Compound	Symmetry	Case	expt.	Theory	Remark	Result
Cs4P2Se9	C2/c	-	-	DFT-HSE06	relaxed again to a volume 9% larger than its try's, with a line 95% as strong at 356 cm⁻¹	position of the strongest IR peak (HSE06) 480 cm⁻¹
La2Rh3Bi2	I213	-	-	DFT-r2SCAN	-	occupation n_6s per Bi atom 1.7; centre of gravity of the occupied Bi 6s states with respect to the Fermi energy -11.10 eV; occupation n_6p per Bi atom 3.4; centre of gravity of the occupied Bi 6p states with respect to the Fermi energy -2.72 eV
monoclinic K2CeScS4	P2/m	-	-	r²SCAN+rVV10	-	shortest Sc–S distance 2.63 angstrom; shortest Ce–S distance 2.83 angstrom; shortest K–S distance 3.10 angstrom
trigonal Ir3InGa2	P-3m1	(01-11)-oriented surface	-	DFT-r2SCAN	-	work function 4.73 eV
monoclinic NaCa2AtO6	P21/c	-	-	DFT-r2SCAN	-	energy above the hull (EAH) 0.0 meV/atom; ρ 5.02 g/cm^3; ΔE_f with SOC -1.747 eV per atom
tetragonal AuIn2	I4/mcm	-	AuIn2 (Fm-3m): band gap = 0 eV (a metal, no gap)	GAM	-	calculated E_g 0.00 eV
tetragonal Nb5Mo4Cu	P4/mmm	neutral Cu antisite on the Mo site (Cu_Mo) (8-fold site), 40-atom host supercell	-	DFT-r2SCAN	-	average outward displacement of the defect's nearest neighbors 0.015 angstrom; maximum host-atom displacement 0.060 angstrom
monoclinic K3U2PuS6	C2/m	-	-	r²SCAN+rVV10	-	energy above the hull (EAH) 0.0 meV/atom; cohesive energy of the solid 4.93 eV per atom; ρ 5.30 g/cm^3; ΔE_f with SOC -1.828 eV per atom
monoclinic Pt2NiAgCo8	P2/m	+2% strain applied along the [010] axis	-	DFT-r2SCAN	-	net magnetic moment μ 1.41 Bohr magnetons per atom
tetragonal La4ThBi5	I4/m	-	-	r²SCAN+rVV10	-	net magnetic moment μ 0.00 Bohr magnetons per atom
orthorhombic Cu2Cd3Sn	Cmmm	-	-	DFT-PBEsol	-	density of states within about 0.2 eV of the Fermi energy 0.338 states/eV per atom
LaMg3(100) deposited on ScPd3(100)	-	-	-	r²SCAN+rVV10	-	work of separation 3.02 J/m^2; minimum atom–atom distance between film and substrate 2.47 angstrom; work function difference (film minus the substrate) -1.36 eV
Zr4TiAg	P4/mmm	-	-	DFT-r2SCAN	-	Drude plasma frequency 3.00 eV; root-mean-square Fermi velocity 2.71 ×10⁵ m/s; electrical resistivity times electron MFP 16.3 ×10⁻¹⁶ Ω m²; lowest plasma frequency ω_p 2.96 eV; ħω_p (max) 3.09 eV; resistivity–mean free path product along the best axis 16.2 ×10⁻¹⁶ Ω m²
InAl6Sb7	R3	-	-	DFT-r2SCAN	-	heat of formation -0.27 eV per atom
trigonal Sn3ZrS7Te	P3m1	-	-	rVV10+SOC	-	calculated E_g 0.00 eV
orthorhombic MgPd2	Pnma	-	-	DFT-r2SCAN	-	heat of formation -0.59 eV per atom
monoclinic ordered Mg0.75Hg0.25S0.25Se0.75	Pm	-	-	DFT-PBEsol	-	heat of formation -0.99 eV per atom
monoclinic RuSe2	C2/m	-	-	r²SCAN+rVV10	-	Drude plasma frequency 0.25 eV; root-mean-square Fermi velocity 1.26 ×10⁵ m/s; lowest plasma frequency ω_p 0.18 eV; ħω_p (max) 0.32 eV; resistivity–mean free path product along the best axis 730 ×10⁻¹⁶ Ω m²
tetragonal Mg2RhAu	P4/mmm	-	-	DFT-r2SCAN	-	shortest Mg–Rh distance 2.69 angstrom; shortest Mg–Au distance 2.80 angstrom
rhombohedral NiTi2(PO4)3	R-3c	-	-	r²SCAN+U	-	EFG tensor eigenvalue V_zz for Ni 0.071 ×10²¹ V/m²; Ni-site field-gradient asymmetry parameter 0.00; abs(C_Q) for Ni 0.278 MHz; highest-frequency Ni NQR line 0.139 MHz; EFG tensor eigenvalue V_zz for Ti -4.32 ×10²¹ V/m²; Ti-site field-gradient asymmetry parameter 0.00
ilmenite NaSbO3	R-3	at 600 K	-	DFT-r2SCAN	-	grain-interior phonon thermal conductivity parallel to a at 100 nm grain size 4.3 W/mK; b-axis lattice thermal conductivity of a single 100 nm grain 4.3 W/mK; lattice thermal conductivity κ_L of an individual 100 nm crystallite along the c axis 1.3 W/mK
rhombohedral CaCN2	R-3m	interstitial H (H_i), growth conditions most conducive to defect formation	-	r²SCAN with HSE06 band edges	-	formation energy with the Fermi level at midgap 2.23 eV
orthorhombic MgTi2O5	Cmc21	p-type carriers	-	HSE06 + SOC	-	Seebeck coefficient α for a doping density of 1e+18/cm³ at 300 K 690 μV K⁻¹; Seebeck coefficient α for a doping density of 1e+19/cm³ at 300 K 492 μV K⁻¹; Seebeck coefficient α for a doping density of 1e+20/cm³ at 300 K 297 μV K⁻¹; Seebeck coefficient α for a doping density of 1e+21/cm³ at 300 K 123 μV K⁻¹
rock-salt SrTe	-	-	-	r²SCAN+rVV10	-	vibrational Helmholtz energy A_vib at 50 K 17 meV/atom; vibrational Helmholtz energy A_vib at 100 K 10 meV/atom; vibrational Helmholtz energy A_vib at 200 K -20 meV/atom; vibrational Helmholtz energy A_vib at 298 K -61 meV/atom; vibrational Helmholtz energy A_vib at 600 K -233 meV/atom; vibrational Helmholtz energy A_vib at 1000 K -521 meV/atom
Sc3FeGa3Sn2	P-62m	neutral Fe-on-Ga antisite, 27-atom cell, from the pure elements	-	r²SCAN+rVV10	doubtful	formation enthalpy 0.61 eV
La2Mo2O7	I41/a	-	-	r²SCAN+U and HSE06	-	high-frequency dielectric constant 6.08; ionic contribution to the dielectric constant 18.3; optical refractive index 2.47; n_max − n_min 0.016; optical reflectivity at photon energies below E_g 0.179; electronic polarisability 22.5 Å³ per formula unit
hexagonal KZn4SbO7	P63mc	600 K	-	DFT-r2SCAN	-	lattice heat conductivity 2.4 W/mK; isotopically pure lattice thermal conductivity 2.4 W/mK; κ_ph with boundary scattering for 100 nm grains 2.0 W/mK; phononic thermal diffusivity 0.76 mm²/s; isochoric volumetric heat capacity 3.11 MJ/(m³ K); heat-capacity-weighted anharmonic phonon linewidth as a percentage of frequency 5.7
orthorhombic Sr2MgCrN4	Pmmn	-	-	DFT-r2SCAN	-	average Bader charge of Sr 1.50 e; average Bader charge of Mg 1.68 e; average Bader charge of Cr 1.79 e; average Bader charge of N -1.62 e
monoclinic La3YS4	C2/m	-	-	DFT-r2SCAN	-	heat of formation -2.39 eV per atom
orthorhombic Mg3WN4	Pmn21	Co atom occupying a Mg lattice site (Co_Mg), site multiplicity 4, Wyckoff letter b, coordinates 0.25, 0.33, 0.5	-	r²SCAN with HSE06 band edges	-	0–0 transition energy for electron capture starting from charge state +1 3.40 eV; d_FC (electron capture, initial charge state +1) 0.48 eV; average phonon energy for electron capture in charge state +1 82 meV; lower limit on the Huang–Rhys factor for electron capture by a center of charge +1 5.9; classical barrier for electron capture by multiphonon emission at a center of charge +1 4.42 eV; PL peak position for radiative electron capture by the +1 charge state 2.92 eV
rhombohedral Ca4AuAg2	R-3m	neutral Ca vacancy defect (Vac_Ca) (5-fold site), 28-atom supercell, referenced to the pure elements	-	DFT-HSE06	doubtful: it includes the strain energy of another functional's geometry	formation enthalpy 1.06 eV
monoclinic ordered RuPSe0.5S0.5	Pc	2/2 SL	-	DFT-HSE06	-	calculated E_g 1.14 eV